Computed values

Task: estimate the r2SCAN+rVV10 result for TlNpSnCl6 (space group P-31c, no. 163).
Answer: net magnetization 0.00 μB/atom

Task: estimate the r2SCAN+rVV10 result for amorphous Hf42Nb18Ta10Te30 oxide (remark: a learned potential made the glass).
Answer: volumetric mass density 6.918 g cm⁻³, modulus of elasticity in tension 79.826 GPa, average coordination number of the cations 5.545, average bond length d_avg 2.036 Å and formation energy per atom -2.722 eV/atom

Q: What does r2SCAN+rVV10 give for the SrMg(100) [Pm-3m]/MoO3(100) [Pnma] interface?
A: The closest atomic contact across the interface is 1.91 Å and the interface dipole Δ is -3.68 eV.

Q: What does r2SCAN meta-GGA give for La3Co2Ga2 (space group Immm, no. 71)?
A: The calculated bandgap energy is 0.00 eV.